Within DFT-r2SCAN, MnRhRuSn (space group No. 216) is found to have a Bader volume averaged over Mn sites of 10.6 Å^3, a Bader volume averaged over Ru sites of 17.5 Å^3, a Bader volume averaged over Rh sites of 17.4 Å^3 and a Bader volume averaged over Sn sites of 15.1 Å^3. Within r2SCAN+U, Sr2NiCmO6 (space group Fm-3m) is found to have a Bader volume averaged over Sr sites of 16.6 Å^3, a Bader volume averaged over Ni sites of 7.5 Å^3, an average Bader volume of Cm of 13.2 Å^3 and a Bader volume averaged over O sites of 12.9 Å^3. Within DFT-r2SCAN, ordered Zr₀.₅Ti₀.₅Cr₂ (space group No. 216) is found to have a Bader volume averaged over Zr sites of 14.8 Å^3, a Bader volume averaged over Ti sites of 11.7 Å^3 and a Bader volume averaged over Cr sites of 15.9 Å^3. Within DFT-r2SCAN, Ga₂TiZr₂ (space group No. 71) is found to have a Bader volume averaged over Zr sites of 17.6 Å^3, a Bader volume averaged over Ti sites of 14.5 Å^3 and a Bader volume averaged over Ga sites of 22.9 Å^3. Cu₆NiRh (space group No. 123) was studied in DFT-r2SCAN, where its Bader volume averaged over Ni sites equals 11.5 Å^3, its Bader volume averaged over Rh sites equals 15.4 Å^3 and its Bader volume averaged over Cu sites equals 11.0 Å^3. As₂CaHf (space group No. 166) was studied in DFT-r2SCAN, where its Bader volume averaged over Ca sites equals 13.6 Å^3, its Bader volume averaged over Hf sites equals 14.3 Å^3 and its Bader volume averaged over As sites equals 31.6 Å^3. Within DFT-r2SCAN, As₂P₃Sc₆Te (space group No. 12) is found to have a Bader volume averaged over Sc sites of 11.0 Å^3, a Bader volume averaged over As sites of 30.2 Å^3, a Bader volume averaged over P sites of 28.3 Å^3 and a Bader volume averaged over Te sites of 33.5 Å^3. Nb₆PtTi (space group No. 38) was studied in DFT-r2SCAN, where its Bader volume averaged over Ti sites equals 11.1 Å^3, its Bader volume averaged over Nb sites equals 17.2 Å^3 and its Bader volume averaged over Pt sites equals 24.1 Å^3. Ni₂O₆SrTe (space group No. 146) was studied in r2SCAN+U, where its Bader volume averaged over Sr sites equals 15.6 Å^3, its Bader volume averaged over Ni sites equals 9.4 Å^3, its Bader volume averaged over Te sites equals 9.1 Å^3 and its Bader volume averaged over O sites equals 12.7 Å^3. Within DFT-r2SCAN, La₂O₄Zn (space group No. 62) is found to have a Bader volume averaged over La sites of 19.5 Å^3, a Bader volume averaged over Zn sites of 15.6 Å^3 and a Bader volume averaged over O sites of 16.5 Å^3. Within DFT-r2SCAN, Bi₂Ge₃S₆ (space group No. 12) is found to have a Bader volume averaged over Bi sites of 22.4 Å^3, a Bader volume averaged over Ge sites of 20.1 Å^3 and a Bader volume averaged over S sites of 26.9 Å^3. C2H14N2O16P4Sc2 (space group P2/c) was studied in r2SCAN+rVV10, where its Bader volume averaged over N sites equals 11.9 Å^3, its Bader volume averaged over H sites equals 3.0 Å^3, its Bader volume averaged over Sc sites equals 8.3 Å^3, its Bader volume averaged over C sites equals 7.8 Å^3, its Bader volume averaged over P sites equals 2.8 Å^3 and its Bader volume averaged over O sites equals 15.9 Å^3.